First-principles data

formula; symmetry; method; 300 K conductivity-to-relaxation-time ratio (undoped) [×10¹⁸ per Ω m s]; 600 K conductivity-to-relaxation-time ratio (undoped) [×10¹⁸ per Ω m s]; 900 K conductivity-to-relaxation-time ratio (undoped) [×10¹⁸ per Ω m s]
bismuth indium selenide BiInSe₂; No. 12; HSE06 + spin-orbit coupling; 19; 20; 22